Q: What does MS-B86bl give for intermetallic LaPd3Au2 (space group P6/mmm)?
A: The unit-cell volume is 115.2 Å³ and the number of formula units Z is 1.

Task: estimate the r²SCAN result for intermetallic YPt3Ga2 (space group P6_3/mmc).
Answer: unit cell volume (Z = 2) 205.6 Å³

Q: What does r²SCAN give for Ti6ON2 (space group P4_2/mnm)?
A: The cell volume V is 220.3 Å³ and the number of atoms in the cell is 18.

Task: estimate the HSE12s+SOC result for Bi6Se5 (space group C2/m).
Answer: unit cell volume 641.4 Å³ and number of atoms in the cell 22

Q: What does r2SCAN+rVV10 give for Cs3Tb2US6 (cesium terbium uranium sulfide) (space group C2/m)?
A: The volume of the conventional unit cell is 705.6 Å³, the number of atoms in the cell is 24 and the volume per atom is 29.40 Å³.

Task: estimate the PET-OMat-S (machine-learned potential) result for Ag2ZnPbS4 (space group I-4).
Answer: conventional cell volume (Z = 2) 389.2 Å³ and volume per atom 24.32 Å³

Q: What does SevenNet-0+D3(BJ) (machine-learned potential) give for ZnAl2SiN4 (space group I-42m)?
A: The cell volume (Z = 2) is 166.2 Å³.

Q: What does r²SCAN give for GaTa3N6 (gallium tantalum nitride) (space group Pna2_1)?
A: The conventional cell volume is 468.8 Å³ and the number of atoms in the cell is 40.